DFT results

With DD-RSH-CAM with spin-orbit coupling, we obtain for ordered Ba0.5Sr0.5ThN2 (P-6m2) an offset of the lowest direct gap above the band gap calculated with DD-RSH-CAM of 0.04 eV.

Calculations on CsCd3ScS5 (R3m) with r2SCAN yield an atomic volume of 26 Å³/atom.

With r2SCAN, we obtain for NiAl5 (P4/mmm) an atomic volume of 15 Å³/atom.

With PBE, we obtain for Ruddlesden-Popper distrontium titanate (I4/mmm) ((001) plane strained biaxially by -3%, remaining dimensions unchanged) a theoretical Eg (direct) of 2.303 eV.

With HSE06, we obtain for ordered Si0.25Ge0.75O2 (C2) (uniaxial [010] strain of +2%, laterally clamped) a theoretical Eg (direct) of 5.779 eV.

With HSE06+D3, we obtain for InSbO2 (Imma) a formation energy from the elements of -1.1 eV atom⁻¹.

With PET-OMAD-S (machine-learned potential), we obtain for BePbSnSe3 (P3m1) (remark: without LO-TO splitting) a highest Γ-point phonon frequency of 446 cm^-1.

Calculations on rocksalt tantalum(IV) carbide (Fm-3m) with MACE-MPA-0 (machine-learned potential) (remark: without LO-TO splitting) yield a highest Γ-point phonon frequency of 448 cm^-1.

Calculations on Li2Mn3CuP3 (Pmmn) with r2SCAN yield a theoretical smallest direct band-gap energy Eg,dir of 0.86 eV.

Calculations on Ti2Os (I4/mmm) with isotropic Eliashberg theory in PBEsol yield a superconducting transition temperature from isotropic Eliashberg theory of 0.7 K.

With HSE06, we obtain for Ra2AcTaO6 (R3) a theoretical smallest direct band-gap energy Eg,dir of 5.23 eV, a calculated density of 8.61 g/cm^3 and an energy relative to competing phases of 74 meV per atom.

Calculations on ordered Ta0.5Nb0.5C (P-4m2) with PBE yield a density of states within about 0.2 eV of the Fermi energy of 0.426 states/eV per atom and an average band velocity magnitude at EF of 5.956 10⁵ m/s.